Calculated properties

At the vdW-DF2 level, Nb2TaMo (space group Pmmm) shows a volume of the unit cell of 74.14 Å³ and a number of formula units Z of 1.
At the GGA-PBEsol level, HfSiC2 (space group P63mc) shows a volume of the conventional unit cell of 103.8 Å³ and a number of formula units Z of 2.
At the r2SCAN+rVV10 level, Ag1 P15 (space group P-1, no. 2) shows a volume of the unit cell of 649.0 Å³ and a number of formula units Z of 2.
At the r2SCAN meta-GGA level, HgCd2S3 (space group Cc) shows a unit cell volume (Z = 4) of 614.2 Å³ and a volume per atom of 25.59 Å³.
At the PET-OMat-S+D3(BJ) (machine-learned potential) level, Cl2 H1 Rb1 (space group I4/mcm, no. 140) shows a volume of the conventional unit cell (Z = 4) of 417.2 Å³.
At the r2SCAN meta-GGA level, Hg1 Th1 (space group P4/mmm, no. 123) shows a unit cell volume (Z = 1) of 54.10 Å³.
At the GGA-PBEsol level, cobalt aluminide (CoAl) (space group P2_13, no. 198) shows a unit cell volume (8 atoms) of 93.89 Å³ and a volume per atom of 11.74 Å³.
At the PET-OMat-S (machine-learned potential) level, Ni1 Sb1 Yb1 (space group F-43m, no. 216) shows a unit-cell volume (12 atoms) of 247.1 Å³.
At the GGA-PBEsol level, rock-salt magnesium sulfide (space group Fm-3m, no. 225) shows a conventional cell volume (Z = 4) of 138.9 Å³ and a volume per atom of 17.36 Å³.
At the r2SCAN+rVV10 level, Ba2N (space group R-3m) shows a volume of the conventional unit cell (hexagonal axes) of 312.2 Å³ and a number of formula units Z of 3.
At the r2SCAN meta-GGA level, Ge1 O8 Se2 Tl2 (space group R-3m, no. 166) shows a unit cell volume (hexagonal axes) of 615.2 Å³ and a number of formula units Z of 3.
At the r2SCAN meta-GGA level, Li2ThPd5 (space group I4/mmm) shows a unit cell volume of 252.0 Å³, a number of formula units Z of 2 and a volume per atom of 15.75 Å³.